Calculated properties

LuInI6 (space group C2) / HSE06+D3 / unit cell volume 680.1 Å³ / number of atoms in the cell 16 / volume per atom 42.51 Å³
tetragonal As₂BaFeMn (space group No. 119) / GGA-PBEsol / unit cell volume (Z = 2) 198.1 Å³
Zn4Be6Ge3Si7N20 (space group P21) / HSE / cell volume (80 atoms) 748.8 Å³ / volume per atom 9.360 Å³
orthorhombic CaO₆PbTi₂ (space group No. 44) / GGA-PBEsol / unit cell volume 232.6 Å³ / number of formula units Z 2 / volume per atom 11.63 Å³
monoclinic CCl₂O₃RbTl₃ (space group No. 6) / r2SCAN+rVV10 / conventional cell volume (10 atoms) 228.1 Å³ / volume per atom 22.81 Å³
monoclinic IrSbSe (space group No. 14) / r²SCAN / unit cell volume (12 atoms) 250.7 Å³
Y2Cu3Ga5 (space group Ibam) / r²SCAN / unit cell volume 684.0 Å³ / number of formula units Z 4
tetragonal CuMoO₆Te (space group No. 113) / r2SCAN+rVV10 / conventional cell volume (Z = 2) 230.8 Å³
monoclinic Au₂F₈Ni (space group No. 12) / BEEF-vdW / unit cell volume 332.6 Å³ / number of atoms in the cell 22
cubic NNb / GGA-PBE / unit-cell volume 86.36 Å³ / number of atoms in the cell 8
tetragonal WO3 (space group P4/ncc) / r2SCAN+rVV10 / unit-cell volume (Z = 4) 212.8 Å³
monoclinic H₂MgO₄Ti (space group No. 6) / r²SCAN / unit cell volume 67.84 Å³ / number of atoms in the cell 8 / volume per atom 8.480 Å³